Calculated properties

Q: What does r2SCAN give for ZnGa14Al [P4/mmm, tetragonal]?
A: The formation energy is 0.1 eV per atom.

Task: estimate the r2SCAN result for Mn3CoGe [P213].
Answer: formation energy -0.2 eV per atom

Task: estimate the r²SCAN+U result for CuMg3O4 [Cmmm, orthorhombic].
Answer: formation energy -2.5 eV per atom

Task: estimate the r2SCAN result for ordered Ta0.75Nb0.25C [Cmmm, orthorhombic].
Answer: formation energy -0.7 eV per atom

Task: estimate the r2SCAN result for Y2Sc3Ga4 [P21/c, monoclinic].
Answer: formation energy -0.7 eV per atom

Q: What does r²SCAN-L give for ScRhCuAu [Pmmm, orthorhombic] (remark: doubtful: it includes the strain energy of another functional's geometry)?
A: The formation energy is -0.6 eV per atom.

Task: estimate the r²SCAN+rVV10 result for Cd2BiSb [P212121].
Answer: formation energy 0.0 eV per atom

Q: What does r2SCAN give for Ru4Ga3Al [Pmmm]?
A: The formation energy is -0.4 eV per atom.

Task: estimate the HSE06+D3 result for wolframite-type ScTaO4 [P2/c, monoclinic].
Answer: formation energy -3.4 eV per atom

Task: estimate the MS-B86bl result for K2NaAsBr2Cl4 [I4/mmm, tetragonal].
Answer: formation energy -1.3 eV per atom

Task: estimate the PBEsol result for SrCeH4 [P4/mmm, tetragonal].
Answer: formation energy -0.5 eV per atom

Q: What does PET-OMat-S (machine-learned potential) give for AgCu2AlS4 [I-42m, tetragonal]?
A: The formation energy is -0.4 eV per atom.

Task: estimate the PBEsol result for KLi2IrH6 [P-3m1, trigonal].
Answer: formation energy -0.5 eV per atom

Q: What does PBEsol give for CaCuAuSn2 [P-1]?
A: The formation energy is -0.4 eV per atom.

Q: What does r²SCAN+D3(BJ) give for ordered In0.2Ga0.8As [Cm, monoclinic] (remark: doubtful: it includes the strain energy of another functional's geometry)?
A: The formation energy is -0.4 eV per atom.

Q: What does r²SCAN+rVV10 give for ordered Sc0.125In0.875N [P3m1, trigonal]?
A: The formation energy is -0.4 eV per atom.

Q: What does r²SCAN+rVV10 give for Pb3CdCl8 [C222, orthorhombic]?
A: The formation energy is -1.4 eV per atom.

Task: estimate the r²SCAN+rVV10 result for AgPdO2 [P2/m, monoclinic].
Answer: formation energy -0.5 eV per atom

Q: What does r²SCAN+rVV10 give for LaHfSbO5 [C2221, orthorhombic] (without spin polarization)?
A: The formation energy is -3.0 eV per atom.

Q: What does r2SCAN give for monoclinic SrAl2O4?
A: The formation energy is -3.3 eV per atom.
As measured, it has a formation enthalpy of -2340.5 kJ/mol (298 K).

Q: What does rSCAN give for Li2AlBS4 [I-4, tetragonal] (remark: doubtful: it includes the strain energy of another functional's geometry)?
A: The formation energy is -1.2 eV per atom.

Q: What does r2SCAN give for Al3Ge2As3 [R3m, rhombohedral]?
A: The formation energy is -0.4 eV per atom.

Task: estimate the r²SCAN+rVV10 result for C5H5N3O [P-1].
Answer: formation energy -0.2 eV per atom

Q: What does r²SCAN+rVV10 give for Tl3Sc3ZrTe8 [R-3m, rhombohedral]?
A: The formation energy is -1.1 eV per atom.